r2SCAN meta-GGA run on ordered Ga0.2Al0.8Sb (space group Imm2) finished: r2SCAN electronic dielectric constant = 10.92
HSE06 hybrid DFT run on Mg3BiSb (space group P3m1), (10-11) surface plane, Mg-terminated, with Bi beneath, from the bulk band edges finished: surface ionisation energy = 3.72 eV
r2SCAN meta-GGA run on Nb6AlIn2C3 (space group Cm) finished: mean interatomic distance between indium and its 12 nearest neighbouring atoms = 3.068 angstrom, mean interatomic distance between aluminum and its 12 nearest neighbouring atoms = 3.062 angstrom
r2SCAN+rVV10 run on Ba5Bi2Sb (space group Pbam) finished: average Bader volume of Ba = 33.9 Å^3, average Bader volume of Bi = 61.4 Å^3, average Bader volume of Sb = 59.2 Å^3
r2SCAN with HSE06 band edges run on alpha-germanium, Be on a lattice site (Be_Ge) (remark: further charges may be stable) finished: (−/0) CTL above the VBM = 0.01 eV, (−/0) CTL below the CBM = 0.75 eV, (2−/−) CTL above the VBM = 0.05 eV, (2−/−) CTL below the CBM = 0.72 eV; vs observed: Ge (Fd-3m): defect level above the valence band = 24.81 meV (for Be, acceptor, optical ionisation energy), defect level above the valence band = 0.023 eV (for Be, acceptor), defect level above the valence band = 0.06 eV (for Be, acceptor, second level)
mBEEF run on BeMnS2 (space group I-42d), at 4.5 GPa finished: hole effective mass mh* harmonically averaged over directions = 1.818 m0, max. atomic spin moment ms = 4.280 μB, 50th-percentile optical transition energy = 7.059 eV
r2SCAN+U shifted to the HSE06 gap run on MnP4O12 (space group P2_1) finished: calculated E_onset − Eg = 0.45 eV, energy at which direct absorption first reaches 10 per micrometre = 3.41 eV, α at 589 nm (direct transitions only) = 0.00 per μm, η_max of an ideal 0.5 μm thick solar cell (direct transitions only) = 4.5 %
r2SCAN with HSE06 band edges run on Sr2Sn (space group Pnma), B on Sn's site finished: (−/0) CTL above the VBM = 0.50 eV, (−/0) CTL below the CBM = 0.09 eV